{"formula": "boron nitride (BN)", "sg": "P6̄m2", "case": "2D sheet, 2 layers", "xc": "rev-vdW-DF2", "cleavage energy [J m⁻²]": 0.39}
{"formula": "BiSb3Se3Te3", "sg": "Pm", "case": "sheet, 1 layer", "xc": "PBE+D3", "remark": "doubtful: it includes the strain energy of another functional's geometry", "cleavage energy [J m⁻²]": 0.40}
{"formula": "Bi₂Sb₂SeTe₅", "sg": "Cm", "case": "2D sheet, 1 layer", "xc": "DFT (LDA)", "cleavage energy [J m⁻²]": 0.38}
{"formula": "InGaSe₂", "sg": "R3m", "case": "2D sheet, 2 layers", "xc": "PBE+D3(BJ)", "cleavage energy [J m⁻²]": 0.33}
{"formula": "kawazulite (Bi₂Te₂Se)", "case": "2D sheet, 2 layers", "xc": "PET-OMat-S+D3(BJ) (machine-learned potential)", "cleavage energy [J m⁻²]": 0.42}
{"formula": "Ga₂SeS", "sg": "Cm", "case": "2D sheet, 4 layers", "xc": "PET-OMat-S+D3(BJ) (machine-learned potential)", "cleavage energy [J m⁻²]": 0.32}
{"formula": "gallium(II) sulfide (GaS)", "sg": "P6₃mc", "case": "2D sheet, 2 layers", "xc": "DFT (LDA)", "cleavage energy [J m⁻²]": 0.17}
{"formula": "arsenic tritelluride (As₂Te₃)", "sg": "C2/m", "case": "2D sheet, 2 layers", "xc": "PET-OMat-S+D3(BJ) (machine-learned potential)", "cleavage energy [J m⁻²]": 0.57}
{"formula": "WSSe", "sg": "R3m", "case": "2D sheet, 2 layers", "xc": "DFT (LDA)", "cleavage energy [J m⁻²]": 0.24}
{"formula": "Sn₄Se₃S₅", "sg": "Cm", "case": "2D sheet, 2 layers", "xc": "PBE+D3(BJ)", "cleavage energy [J m⁻²]": 0.35}
{"formula": "InBiPCl", "sg": "R3m", "case": "2D sheet, 3 layers", "xc": "PBE+D3(BJ)", "cleavage energy [J m⁻²]": 0.71}
{"formula": "monoclinic indium monoselenide", "case": "2D sheet, 4 layers", "xc": "r2SCAN+D3(BJ)", "cleavage energy [J m⁻²]": 0.43}